crystal & symmetry & functional & remark & maximum zone-center phonon frequency (no LO-TO splitting) [cm-1] \\
\hline
CaPdAuGa2 & I-4m2 & GGA-PBEsol & without LO-TO splitting & 226 \\
Al$_4$Sb$_3$As & #215 & r2SCAN+rVV10 & without LO-TO splitting & 360 \\